Calculations on Fe2PtPd in I4/mmm with DFT (PBE) yield a unit cell volume (Z = 2) of 111.2 Å³.
With r2SCAN+rVV10, we obtain for C16H12BrClO2S in P-1 a unit cell volume (Z = 2) of 731.9 Å³.